Calculations on orthorhombic InAl$_2$P$_2$Sb (space group Imm2) with PET-OMAD-S (machine-learned potential) yield a bulk modulus B of 66 GPa. Calculations on Fe4ZnAl5 (space group Pmmm) with r2SCAN yield a bulk modulus B of 127 GPa. Calculations on rhombohedral Ti$_4$Ru (space group R$\bar{3}$m) with r2SCAN yield a bulk modulus B of 148 GPa. With r2SCAN+rVV10, we obtain for orthorhombic Ga$_5$P$_3$Te$_3$ (space group Pmm2) a bulk modulus B of 59 GPa. With r2SCAN, we obtain for orthorhombic YCu$_2$ZnGa (space group Imm2) a bulk modulus B of 97 GPa. With r2SCAN+rVV10, we obtain for NiIn2Se4 (space group P1) a bulk modulus B of 38 GPa. Calculations on hexagonal YNi₃ZnB (space group No. 191) with r2SCAN yield a bulk modulus B of 154 GPa. Calculations on tetragonal Zr$_2$Ge$_2$SbTe (space group P4mm) with r2SCAN yield a bulk modulus B of 97 GPa.